r2SCAN+rVV10 run on K₈Sr₄Hg₄BiSb₃As₄ (Pm, monoclinic) finished: unit cell volume (24 atoms) = 739.2 Å³
r²SCAN run on CaRuO5 (P21/c) finished: unit cell volume = 404.6 Å³, number of formula units Z = 4
PET-OMAD-S (machine-learned potential) run on Pb2CdSnSe4 (P2/m) finished: unit cell volume (Z = 1) = 210.0 Å³
MACE-MPA-0+D3(BJ) (machine-learned potential) run on LaAuO (P4/nmm, tetragonal) finished: unit cell volume = 119.2 Å³, number of formula units Z = 2, volume per atom = 19.86 Å³
SevenNet-l3i5 (machine-learned potential) run on titania-II finished: unit cell volume = 126.3 Å³, number of formula units Z = 4, volume per atom = 10.53 Å³
r2SCAN-L run on rock-salt YSb (Fm-3m) finished: unit cell volume = 237.5 Å³, number of atoms in the cell = 8
r2SCAN+rVV10 run on Cr₂SnSe₅ (P1̄, triclinic) finished: unit cell volume = 716.5 Å³, number of formula units Z = 4
PBE+U run on SnSiO₄ (Cmmm, orthorhombic) finished: unit cell volume = 122.5 Å³, number of formula units Z = 2